Formula & Symmetry & System & Theory & Result \\
\hline
2H-PbI$_{2}$ & - & carriers: electrons & full matrix elements in PBEsol, on HSE06's bands & electron mobility μ$_{e}$ (full matrix elements) 45 cm2/V·s \\
C14 VBe$_{2}$ & P6$_{3}$/mmc, No. 194 & - & BEEF-vdW & ΔH$_{f}$ -0.22 eV atom⁻¹ \\
Na$_{6}$CdTe$_{4}$ & P$\bar{4}$2m, No. 111 & - & r2SCAN, of the electrons alone, at long wavelengths & double refraction 0.035; real part of the refractive index 2.148 \\
CaIn$_{2}$Te & P4/mmm, No. 123 & - & r2SCAN+rVV10 & spectral width of the hyperbolic region 1.28 eV; C* 6; CIELAB lightness 83; color coordinate a* 0.00; b* 6; minimum ħω_p over polarizations 0.21 eV \\